DFT results

Compound & Space group & Functional & Result \\
\hline
AlBS$_3$ & Cmc2$_1$ & r²SCAN+rVV10 & hole DOS effective mass 3.5 mₑ; valence band effective density of states N$_v$ at room temperature 1.6e+20 cm⁻³; valence-band separation E$_{v1}$ − E$_{v2}$ 0.15 eV \\
NH$_4$Sn(SO$_4$)F & P2$_1$/c & r²SCAN+rVV10 & hole DOS effective mass 10 mₑ; valence band effective density of states N$_v$ at room temperature 8e+20 cm⁻³; valence-band separation E$_{v1}$ − E$_{v2}$ 0.00 eV \\
α-ZrNCl & Pmmn & r²SCAN+rVV10 & hole DOS effective mass 1.5 mₑ; valence band effective density of states N$_v$ at room temperature 4.8e+19 cm⁻³; valence-band separation E$_{v1}$ − E$_{v2}$ 0.94 eV \\
IrI2Br & C2/m & r²SCAN+rVV10 & hole DOS effective mass 3.3 mₑ; valence band effective density of states N$_v$ at room temperature 1.5e+20 cm⁻³; valence-band separation E$_{v1}$ − E$_{v2}$ 0.31 eV \\
TmSI & Pmmn & r²SCAN+rVV10 & hole DOS effective mass 1.3 mₑ; valence band effective density of states N$_v$ at room temperature 3.7e+19 cm⁻³; valence-band separation E$_{v1}$ − E$_{v2}$ 0.00 eV \\
C2H9BKN & P21/c & r²SCAN+rVV10 & hole DOS effective mass 10 mₑ; valence band effective density of states N$_v$ at room temperature 8.2e+20 cm⁻³; valence-band separation E$_{v1}$ − E$_{v2}$ 0.00 eV \\
HfS$_2$I$_2$ & C2/m & r²SCAN+rVV10 & hole DOS effective mass 5.4 mₑ; valence band effective density of states N$_v$ at room temperature 3.2e+20 cm⁻³; valence-band separation E$_{v1}$ − E$_{v2}$ 0.07 eV \\
UTeI & Pmmn & r²SCAN+rVV10 & hole DOS effective mass 6.6 mₑ; valence band effective density of states N$_v$ at room temperature 4.3e+20 cm⁻³; energy offset ΔE to the next same-spin valence band 0.00 eV \\
YSBr & Pmmn & r²SCAN+rVV10 & hole DOS effective mass 1.3 mₑ; valence band effective density of states N$_v$ at room temperature 3.7e+19 cm⁻³; valence-band separation E$_{v1}$ − E$_{v2}$ 0.01 eV \\